C14 Laves phase NbFe2 (P63/mmc) | r²SCAN | cell volume V (Z = 4) 164.0 Å³ | volume per atom 13.67 Å³
ZnSnO2 (P4/nmm) | LDA | unit cell volume (8 atoms) 130.2 Å³
Ge5As2Te8 (P-3m1) | r2SCAN+D4 | conventional cell volume (15 atoms) 404.1 Å³
CuRu2O6 (P321) | r²SCAN | cell volume V (27 atoms) 269.7 Å³
PuRh3 (Pm-3m) | GGA-PBEsol | unit cell volume 60.94 Å³ | number of atoms in the cell 4
CaB6 (Pm-3m) | BLYP | cell volume 72.24 Å³ | number of atoms in the cell 7
SiBr2F10 (P21/c) | r2SCAN+rVV10 | unit cell volume (26 atoms) 355.4 Å³
DyHf4O2N4 (Cmcm) | r²SCAN | unit cell volume 539.0 Å³ | number of formula units Z 4
Zn2SSe (Cm) | Stillinger-Weber (force field) | unit cell volume 171.4 Å³ | number of formula units Z 2 | volume per atom 21.43 Å³
CoB (Pnma) | SevenNet-0 (machine-learned potential) | unit cell volume 61.88 Å³ | number of formula units Z 4
Fe2CrCSn (P4/mmm) | GGA-PBEsol | volume of the conventional unit cell 56.71 Å³ | number of atoms in the cell 5
SrMo4O8 (P-1) | r²SCAN | unit cell volume (Z = 1) 181.7 Å³ | volume per atom 13.98 Å³
KRuO4 (I41/a) | r²SCAN | conventional cell volume (Z = 4) 402.7 Å³ | volume per atom 16.78 Å³
Cd2WMoN4 (P-6m2) | MACE-MPA-0 (machine-learned potential) | unit-cell volume 92.82 Å³ | number of formula units Z 1
C20H14MnO10 (P-1) | LDA+U | cell volume V 386.7 Å³ | number of atoms in the cell 45 | volume per atom 8.594 Å³
3R-AgInO2 | r²SCAN | conventional cell volume (hexagonal axes, Z = 3) 177.0 Å³ | volume per atom 14.75 Å³
FeSb2 (Pnnm) | GGA-PBEsol | unit cell volume 115.8 Å³ | number of atoms in the cell 6
SrGaAlS4 (P4/nbm) | HSE06 | unit cell volume (Z = 2) 334.2 Å³
Cd5Be2Se2Te5 (R3m) | r²SCAN | volume of the conventional unit cell (hexagonal axes, Z = 3) 1255 Å³ | volume per atom 29.87 Å³
PbMgS2 (P3m1) | LDA | unit cell volume 110.1 Å³ | number of formula units Z 1
NiO (R-3m) | GGA-PBEsol | volume of the conventional unit cell (hexagonal axes) 52.44 Å³ | number of atoms in the cell 6
Fe2Zn5 (P4/mbm) | r²SCAN | cell volume 194.2 Å³ | number of atoms in the cell 14
CaCu3O4 (Pm-3n) | r2SCAN+U | cell volume (16 atoms) 171.5 Å³
CdHg5S2Te4 (P3m1) | PET-OMat-S (machine-learned potential) | unit cell volume 401.4 Å³ | number of formula units Z 1
K2AlF6 (P-3m1) | HSE06 | cell volume V (9 atoms) 129.8 Å³
L10 NiFe (P4/mmm) | EAM (force field) | unit-cell volume 20.64 Å³ | number of formula units Z 1
Li2Ti2NbPd2AuCdAl2 (Imm2) | B3LYP | cell volume V 362.3 Å³ | number of formula units Z 2
SnGe7 (Cm) | GGA-PBE | unit-cell volume (16 atoms) 411.5 Å³
Li3MgW2Pd18 (I4mm) | r²SCAN | unit cell volume 705.9 Å³ | number of formula units Z 2
Al12O17 (Cm) | r²SCAN | volume of the conventional unit cell 620.0 Å³ | number of formula units Z 2
AgGaS2 (P3m1) | LDA | cell volume (4 atoms) 71.21 Å³
In4AsP3 (P-43m) | HSE06+D3 | conventional cell volume 203.0 Å³ | number of formula units Z 1